DFT-r2SCAN run on NaSm2IrO6 (space group P21/c) finished: phonon cutoff frequency = 687 cm^-1, phonon band centre = 322 cm^-1, first-moment Debye temperature = 617 K, widest gap in the phonon density of states = 19 cm^-1, ZPVE = 59.8 meV atom⁻¹, specific isochoric heat capacity c_v at T = 298 K = 0.325 J/g·K
r2SCAN+U run on BaSrMnO4 (barium strontium manganese oxide) (space group I4mm) finished: phonon cutoff frequency = 708 cm^-1, highest longitudinal-optic mode frequency at the Brillouin zone centre = 603 cm^-1, phonon band centre = 293 cm^-1, first-moment Debye temperature = 563 K, widest gap in the phonon density of states = 55 cm^-1, ZPVE = 54.6 meV atom⁻¹